First-principles data

Calculations on hole-type charge carriers in V2Nb2SrO11 (space group Cm) with HSE06 + SOC yield a peak relaxation-time-normalized power factor at 300 K of 8.4 ×10¹⁰ W/(m K² s), a peak relaxation-time-normalized power factor at 600 K of 21 ×10¹⁰ W/(m K² s) and a peak relaxation-time-normalized power factor at 900 K of 28 ×10¹⁰ W/(m K² s). Calculations on conduction electrons in Li4NH (space group I4_1/a) with r2SCAN + SOC yield a peak relaxation-time-normalized power factor at 300 K of 19 ×10¹⁰ W/(m K² s), a peak relaxation-time-normalized power factor at 600 K of 43 ×10¹⁰ W/(m K² s) and a peak relaxation-time-normalized power factor at 900 K of 67 ×10¹⁰ W/(m K² s). With r2SCAN + SOC, we obtain for hole-type charge carriers in SrCF (space group C2/m) (remark: The holes are so heavy that they may hop rather than move in bands, which the calculation assumes) a peak relaxation-time-normalized power factor at 300 K of 8.1 ×10¹⁰ W/(m K² s), a peak relaxation-time-normalized power factor at 600 K of 11 ×10¹⁰ W/(m K² s) and a peak relaxation-time-normalized power factor at 900 K of 10 ×10¹⁰ W/(m K² s). Calculations on hole-type charge carriers in BiSe2 (space group C2/m) with HSE06 + SOC yield a peak relaxation-time-normalized power factor at 300 K of 19 ×10¹⁰ W/(m K² s), a peak relaxation-time-normalized power factor at 600 K of 43 ×10¹⁰ W/(m K² s) and a peak relaxation-time-normalized power factor at 900 K of 65 ×10¹⁰ W/(m K² s). Calculations on conduction electrons in luzonite-type In0.25Ga0.75As with HSE06 + SOC yield a peak relaxation-time-normalized power factor at 300 K of 0.91 ×10¹⁰ W/(m K² s), a peak relaxation-time-normalized power factor at 600 K of 5.6 ×10¹⁰ W/(m K² s) and a peak relaxation-time-normalized power factor at 900 K of 17 ×10¹⁰ W/(m K² s). Calculations on electrons in half-Heusler TiIrAs (space group F-43m) with r2SCAN + SOC (remark: The undoped crystal's own electrons and holes change the coefficient by 10 μV/K or more up to 10¹⁸ per cm³ at 900 K, and the second set's often at heavier doping and lower temperature too. Those values hang on the gap, and on giving electrons and holes the same relaxation time. r2SCAN usually makes a gap too narrow. HSE06 gives these bands a gap of 1.42 eV) yield a peak relaxation-time-normalized power factor at 300 K of 38 ×10¹⁰ W/(m K² s), a peak relaxation-time-normalized power factor at 600 K of 97 ×10¹⁰ W/(m K² s) and a peak relaxation-time-normalized power factor at 900 K of 130 ×10¹⁰ W/(m K² s). Calculations on holes in BaHBr (space group P4/nmm) with HSE06 + SOC yield a peak relaxation-time-normalized power factor at 300 K of 5.3 ×10¹⁰ W/(m K² s), a peak relaxation-time-normalized power factor at 600 K of 14 ×10¹⁰ W/(m K² s) and a peak relaxation-time-normalized power factor at 900 K of 25 ×10¹⁰ W/(m K² s). Calculations on conduction electrons in La3NS3 (space group Pnma) with r2SCAN + SOC yield a peak relaxation-time-normalized power factor at 300 K of 3.4 ×10¹⁰ W/(m K² s), a peak relaxation-time-normalized power factor at 600 K of 9.3 ×10¹⁰ W/(m K² s) and a peak relaxation-time-normalized power factor at 900 K of 15 ×10¹⁰ W/(m K² s). With r2SCAN + SOC, we obtain for hole-type charge carriers in pseudobrookite-type TiAl2O5 a maximum power factor divided by relaxation time at 300 K with a Seebeck coefficient magnitude of at least 100 μV/K of 5.0 ×10¹⁰ W/(m K² s). With HSE06 + SOC, we obtain for conduction electrons in AgBSe2 (space group C2/c) a peak relaxation-time-normalized power factor at 300 K of 13 ×10¹⁰ W/(m K² s), a peak relaxation-time-normalized power factor at 600 K of 39 ×10¹⁰ W/(m K² s) and a peak relaxation-time-normalized power factor at 900 K of 65 ×10¹⁰ W/(m K² s). Calculations on conduction electrons in SnHfCa2O6 (space group P2_1/c) with HSE06 + SOC yield a peak relaxation-time-normalized power factor at 300 K of 9.1 ×10¹⁰ W/(m K² s), a peak relaxation-time-normalized power factor at 600 K of 30 ×10¹⁰ W/(m K² s) and a peak relaxation-time-normalized power factor at 900 K of 53 ×10¹⁰ W/(m K² s). Calculations on conduction electrons in CdAg2SiTe3Se (space group Cm) with r2SCAN + SOC (remark: The undoped crystal's own electrons and holes change the coefficient by 10 μV/K or more up to 10¹⁸ per cm³ at 900 K, and the second set's often at heavier doping and lower temperature too. Those values hang on the gap, and on giving electrons and holes the same relaxation time. r2SCAN usually makes a gap too narrow. HSE06 gives these bands a gap of 1.01 eV) yield a maximum power factor divided by relaxation time at 300 K with a Seebeck coefficient magnitude of at least 100 μV/K of 1.2 ×10¹⁰ W/(m K² s), a maximum power factor divided by relaxation time at 600 K with a Seebeck coefficient magnitude of at least 100 μV/K of 7.7 ×10¹⁰ W/(m K² s) and a maximum power factor divided by relaxation time at 900 K with a Seebeck coefficient magnitude of at least 100 μV/K of 23 ×10¹⁰ W/(m K² s). Calculations on holes in AuAlTe2 (space group Ibam) with r2SCAN + SOC yield a peak relaxation-time-normalized power factor at 300 K of 3.8 ×10¹⁰ W/(m K² s), a peak relaxation-time-normalized power factor at 600 K of 11 ×10¹⁰ W/(m K² s) and a peak relaxation-time-normalized power factor at 900 K of 20 ×10¹⁰ W/(m K² s). With HSE06 + SOC, we obtain for conduction electrons in Bi2O2Se (space group I4/mmm) a peak relaxation-time-normalized power factor at 300 K of 4.6 ×10¹⁰ W/(m K² s), a peak relaxation-time-normalized power factor at 600 K of 15 ×10¹⁰ W/(m K² s) and a peak relaxation-time-normalized power factor at 900 K of 30 ×10¹⁰ W/(m K² s). Calculations on holes in MgMoO4·H2O (space group P-1) with r2SCAN + SOC (remark: The holes are so heavy that they may hop rather than move in bands, which the calculation assumes) yield a peak relaxation-time-normalized power factor at 300 K of 9.5 ×10¹⁰ W/(m K² s), a peak relaxation-time-normalized power factor at 600 K of 11 ×10¹⁰ W/(m K² s) and a peak relaxation-time-normalized power factor at 900 K of 11 ×10¹⁰ W/(m K² s). Calculations on hole-type charge carriers in ordered Mg0.25Cd0.5Zn0.25Te (space group I-4) with r2SCAN + SOC yield a peak relaxation-time-normalized power factor at 300 K of 6.3 ×10¹⁰ W/(m K² s), a peak relaxation-time-normalized power factor at 600 K of 18 ×10¹⁰ W/(m K² s) and a peak relaxation-time-normalized power factor at 900 K of 35 ×10¹⁰ W/(m K² s). Calculations on conduction electrons in PdNb2S5 (space group C2/m) with HSE06 + SOC yield a peak relaxation-time-normalized power factor at 300 K of 1.1 ×10¹⁰ W/(m K² s), a peak relaxation-time-normalized power factor at 600 K of 3.7 ×10¹⁰ W/(m K² s) and a peak relaxation-time-normalized power factor at 900 K of 5.4 ×10¹⁰ W/(m K² s). Calculations on hole-type charge carriers in CaBa2B6O12 (space group R-3c) with r2SCAN + SOC yield a peak relaxation-time-normalized power factor at 300 K of 15 ×10¹⁰ W/(m K² s), a peak relaxation-time-normalized power factor at 600 K of 17 ×10¹⁰ W/(m K² s) and a peak relaxation-time-normalized power factor at 900 K of 17 ×10¹⁰ W/(m K² s). Calculations on conduction electrons in GaAgGeSe4 (space group I-4) with HSE06 + SOC yield a peak relaxation-time-normalized power factor at 300 K of 6.1 ×10¹⁰ W/(m K² s), a peak relaxation-time-normalized power factor at 600 K of 20 ×10¹⁰ W/(m K² s) and a peak relaxation-time-normalized power factor at 900 K of 32 ×10¹⁰ W/(m K² s). With r2SCAN + SOC, we obtain for hole-type charge carriers in BiSr4NTe (space group I4mm) (remark: The undoped crystal's own electrons and holes change the coefficient by 10 μV/K or more up to 10¹⁸ per cm³ at 900 K, and the second set's often at heavier doping and lower temperature too. Those values hang on the gap, and on giving electrons and holes the same relaxation time. r2SCAN usually makes a gap too narrow. HSE06 gives these bands a gap of 0.94 eV) a maximum power factor divided by relaxation time at 300 K with a Seebeck coefficient magnitude of at least 100 μV/K of 3.4 ×10¹⁰ W/(m K² s) and a maximum power factor divided by relaxation time at 600 K with a Seebeck coefficient magnitude of at least 100 μV/K of 12 ×10¹⁰ W/(m K² s). With r2SCAN + SOC, we obtain for hole-type charge carriers in Al2MgTe4 (space group I-4) a peak relaxation-time-normalized power factor at 300 K of 9.2 ×10¹⁰ W/(m K² s), a peak relaxation-time-normalized power factor at 600 K of 25 ×10¹⁰ W/(m K² s) and a peak relaxation-time-normalized power factor at 900 K of 37 ×10¹⁰ W/(m K² s). Calculations on electrons in cubic K2LiAlF6 (space group Fm-3m) with r2SCAN + SOC yield a peak relaxation-time-normalized power factor at 300 K of 3.1 ×10¹⁰ W/(m K² s), a peak relaxation-time-normalized power factor at 600 K of 8.8 ×10¹⁰ W/(m K² s) and a peak relaxation-time-normalized power factor at 900 K of 16 ×10¹⁰ W/(m K² s). With r2SCAN + SOC, we obtain for electrons in Bi7O5F11 (space group C2) a peak relaxation-time-normalized power factor at 300 K of 5.5 ×10¹⁰ W/(m K² s), a peak relaxation-time-normalized power factor at 600 K of 9.6 ×10¹⁰ W/(m K² s) and a peak relaxation-time-normalized power factor at 900 K of 12 ×10¹⁰ W/(m K² s). With HSE06 + SOC, we obtain for electrons in AsSeS (space group C2/m) a peak relaxation-time-normalized power factor at 300 K of 6.7 ×10¹⁰ W/(m K² s), a peak relaxation-time-normalized power factor at 600 K of 21 ×10¹⁰ W/(m K² s) and a peak relaxation-time-normalized power factor at 900 K of 40 ×10¹⁰ W/(m K² s).